1. Ga3Hf (I4/mmm, #139): DFT (r2SCAN) states at the Fermi level per eV per atom of its element (Hf 5d) 0.42, states at the Fermi level per eV per atom of its element (Ga 4s) 0.042, states at the Fermi level per eV per atom of its element (Ga 4p) 0.11